Computed values

r2SCAN gives monoclinic Pd6AuBi3 (space group C2/m, #12) an energy above hull (E_hull) of 92 meV atom⁻¹, a crystal binding energy relative to isolated atoms of 3.64 eV atom⁻¹, a DOS at the Fermi level of 0.54 per eV per atom, an unenhanced Sommerfeld coefficient γ of 12.8 mJ/(mol K²), a ρ of 12.24 g/cc and a formation energy with SOC of -0.093 eV atom⁻¹.
PBEsol+DMFT predicts that monoclinic ordered MnSi0.5Ge0.5 (space group P21, #4) (-1.6% biaxial strain in the (001) plane) has a γ of 11.988 mJ/(mol K²).
r2SCAN+U+rVV10 gives tetragonal Cs2KCr2Cl7 (space group I4/mmm, #139) an energy above hull (E_hull) of 32 meV atom⁻¹, a DOS at the Fermi level of 0.18 per eV per atom, an unenhanced Sommerfeld coefficient γ of 5.0 mJ/(mol K²) and a ρ of 3.32 g/cc.
PBEsol predicts that cadmium germanium phosphide chalcopyrite (CdGeP2) has a mean coefficient of linear thermal expansion at T = 300 K of 5.010 ×10⁻⁶ K⁻¹, an average Grüneisen parameter at 300 K of 0.663, a constant-pressure heat capacity (Cp) at 300 K of 89.40 J/(mol K) and a standard entropy at 298.15 K of 121.72 J/(mol K). Experimentally, it has a linear thermal expansion coefficient of 3.2 10⁻⁶/K (300 K) and a standard entropy of 135.6 J/(mol K).
r2SCAN predicts that tetragonal Sc4Mg3Fe (space group P4/mmm, #123) has an energy above hull (E_hull) of 37 meV atom⁻¹, a crystal binding energy relative to isolated atoms of 3.26 eV atom⁻¹, a DOS at the Fermi level of 0.76 per eV per atom, an unenhanced Sommerfeld coefficient γ of 14.40 mJ/(mol K²) and a ρ of 2.95 g/cc.
PBEsol+DMFT predicts that cubic Mo3Co (space group Pm-3n, #223) has a γ of 19.392 mJ/(mol K²).
PET-MAD, harmonic, at constant volume, on a structure that the potential relaxed and DFT didn't predicts that rhombohedral Zr2OSe3 (space group R-3m, #166) (element: O) has a harmonic heat capacity at 298 K by a learned potential of 136.8 J/(mol K).
r2SCAN+rVV10 gives In3ZrF7 (space group P1) a CV,m at 50 K of 104 J/(mol K), a CV,m at 100 K of 170 J/(mol K), a CV,m at 200 K of 227 J/(mol K), a CV,m at 298 K of 249 J/(mol K), a CV,m at 600 K of 267 J/(mol K) and a CV,m at 1000 K of 272 J/(mol K).
r2SCAN predicts that cubic WCr4Ga (space group F-43m, #216) has an energy above hull (E_hull) of 292 meV atom⁻¹, a crystal binding energy relative to isolated atoms of 3.89 eV atom⁻¹, a DOS at the Fermi level of 0.54 per eV per atom, an unenhanced Sommerfeld coefficient γ of 7.62 mJ/(mol K²), a ρ of 10.12 g/cc and a formation energy with SOC of 0.246 eV atom⁻¹.
r2SCAN gives BiZrO4 (space group P-1) a CV,m at 50 K of 21.6 J/(mol K), a CV,m at 100 K of 52.8 J/(mol K), a CV,m at 200 K of 97.2 J/(mol K), a CV,m at 298 K of 119.4 J/(mol K), a CV,m at 600 K of 140.4 J/(mol K) and a CV,m at 1000 K of 146.4 J/(mol K).
r2SCAN gives orthorhombic CuScHfSe4 (space group Imma, #74) an energy above hull (E_hull) of 0.0 meV atom⁻¹, a crystal binding energy relative to isolated atoms of 4.90 eV atom⁻¹, a DOS at the Fermi level of 0.007 per eV per atom, an unenhanced Sommerfeld coefficient γ of 0.119 mJ/(mol K²), a ρ of 6.19 g/cc and a formation energy with SOC of -1.412 eV atom⁻¹.
r2SCAN predicts that tetragonal Sc2AsSe (space group P4/mmm, #123) has a standard entropy at 298.15 K of 124.08 J/(mol K).